Simulation summary

formula	space group	functional	result
InGaSeTe	P-6m2	optB88-vdW	unit cell volume 251.6 Å³; number of formula units Z 2
SrHg3	P63/mmc	r2SCAN	unit-cell volume (8 atoms) 218.2 Å³; volume per atom 27.27 Å³
Pt8SnGe	C2/m	HSE06	volume of the conventional unit cell 337.3 Å³; number of formula units Z 2
Ta5Al3B	P6_3/mcm	r2SCAN	cell volume V (Z = 2) 280.6 Å³; volume per atom 15.59 Å³
Hf2GeSiS2	P-4m2	r2SCAN	volume of the unit cell 101.8 Å³; number of formula units Z 1
Co4ZnAl3	P4/mmm	LDA	unit-cell volume 86.93 Å³; number of formula units Z 1
Zn2ScSbO6	R3	r2SCANh	cell volume V (hexagonal axes, Z = 3) 332.1 Å³
V6PdSi	Pm-3	PBEsol	cell volume V 104.0 Å³; number of formula units Z 1
CaTe2O7	P212121	r2SCAN	unit cell volume (40 atoms) 560.8 Å³; volume per atom 14.02 Å³
Rb2CaMgH6	Fm-3m	r2SCAN	cell volume V (40 atoms) 631.2 Å³
GeSi2N4	P2_1/m	PBEsol	cell volume V 156.8 Å³; number of atoms in the cell 14
CdCu2O3	P2/m	OFR2	volume of the conventional unit cell 69.39 Å³; number of formula units Z 1